Calculated properties

At the HSE06 level, C20H14MnO10 (P-1) shows a theoretical E_gap of 2.38 eV. According to r2SCAN+U, NpRb2CsCl6 (P21/c) has a theoretical E_gap of 2.86 eV. According to HSE06, GaBa4O (Pmn21) has a theoretical E_gap of 0.00 eV. According to r²SCAN, Hg3STe2 (P1) has a theoretical E_gap of 1.18 eV.